Computed values

Pr3Ni4Ge4 in Immm, No. 71 by DFT (r2SCAN) => maximum phonon energy 33 meV
CdZn3Te4 in P-43m, holes by PBEsol on HSE06 bands + spin-orbit coupling => maximum phonon energy 25 meV
ThPt in Cmcm by DFT (r2SCAN) => maximum phonon energy 17 meV
Cu2Sb in P4/nmm, No. 129 by DFT (r2SCAN) => maximum phonon energy 26 meV
Ni2Ga2Al in P-3m1, No. 164 by DFT (r2SCAN) => maximum phonon energy 46 meV